{"compound": "Y₃BiO₇", "space_group": "P1̄, No. 2", "method": "r2SCAN meta-GGA", "elastic modulus c45 [GPa]": 9.6, "elastic modulus c46 [GPa]": 0.9, "elastic modulus c56 [GPa]": 2.6}
{"compound": "NiNb₂S₆", "space_group": "C2/m, No. 12", "system": "sheet, 2 layers thick", "method": "r2SCAN+rVV10", "average nearest-neighbor distance ⟨d_NN⟩ [Å]": 2.318, "thickness between the outermost atoms [Å]": 9.435, "mean interlayer distance [Å]": 5.918}
{"compound": "Pd(111) on ZnAl2O4(001) (spinel structure)", "method": "r2SCAN+rVV10", "interfacial spacing d [Å]": 2.35}
{"compound": "FeRu3Al12", "space_group": "Amm2", "method": "DFT-LDA", "remark": "doubtful: it includes the strain energy of another functional's geometry", "ΔH_mix relative to FeAl₃ (P42/mnm) and RuAl₃ (P42/mnm) [meV/atom]": 4.363}